Simulation summary

With r2SCAN+U, we obtain for CeCd2MnO6 (space group #14) an effective hole mass parallel to b of 1.6 mₑ, an effective hole mass along the ab-plane normal of 2.7 mₑ and a hole effective mass along [100] of 3.6 mₑ.

Calculations on FrYZnPo3 (space group Cmcm) with r2SCAN+rVV10 yield a principal component of the electric field gradient at the francium site of 9.22 ×10²¹ V/m², a Fr quadrupolar asymmetry parameter η_Q of 0.48, a principal component of the electric field gradient at the yttrium site of 2.63 ×10²¹ V/m², an Y quadrupolar asymmetry parameter η_Q of 0.38, a principal component of the electric field gradient at the zinc site of -2.27 ×10²¹ V/m² and a Zn quadrupolar asymmetry parameter η_Q of 0.66.

Calculations on ScPt9Sn2 (space group #123) with r2SCAN meta-GGA yield a bulk modulus B of 220 GPa.

Calculations on Hf6FeAl2 (space group #189) with r2SCAN meta-GGA (remark: metallic, and in good metals electrons carry most of the heat) yield a ratio of bulk modulus to shear modulus of 1.81, a longitudinal sound velocity of 4.26 km s⁻¹, a transverse speed of sound of 2.40 km s⁻¹, a mean acoustic wave velocity of 2.67 km s⁻¹, a Debye temp. of 296 K and a κ_ph,min of 0.70 W/(m·K).

With r2SCAN meta-GGA, we obtain for Mg4Au3Bi (space group #166) an optical reflectivity R at 450 nm of 70 %, an optical reflectivity R at 550 nm of 73 %, an optical reflectivity R at 633 nm of 76 % and an optical reflectivity R at 650 nm of 77 %.

With r2SCAN meta-GGA, we obtain for Ag2In2GeS6 (space group #9) an elastic stiffness C44 of 16.8 GPa, an elastic stiffness C55 of 19.1 GPa, an elastic stiffness C66 of 17.4 GPa, an elastic stiffness C15 of -3.6 GPa, an elastic stiffness C25 of -0.2 GPa and an elastic stiffness C35 of -2.6 GPa.

Calculations on CH3PbNO (space group #62) with optB86b-vdW yield a computed minimum direct energy gap of 3.409 eV.

Calculations on Ga3AlPBi3 (space group #25) with r2SCAN meta-GGA yield a volume per atom of 29 A^3/atom.

With r2SCAN meta-GGA, we obtain for Li3SbS3 (space group #33) a c-axis hole mass m_h,c of 1.9 mₑ, an effective hole mass parallel to b of 1.9 mₑ and a hole effective mass along [100] of 2.8 mₑ.

Calculations on ZrNi4B (space group #191) with r2SCAN meta-GGA yield a volume per atom of 11 A^3/atom.

Calculations on Y3IrPt2In2Sn (space group #38) with r2SCAN meta-GGA yield an occupation n_5s per In atom of 1.1, a centroid of the occupied In 5s PDOS (E_F = 0) of -5.96 eV, an occupation n_5p per In atom of 2.2, a centroid of the occupied In 5p PDOS (E_F = 0) of -2.71 eV, an occupation n_5s per Sn atom of 1.3 and a centroid of the occupied Sn 5s PDOS (E_F = 0) of -7.93 eV.

With r2SCAN meta-GGA, we obtain for Ti4NiInN2 (space group #187) a volume per atom of 13 A^3/atom.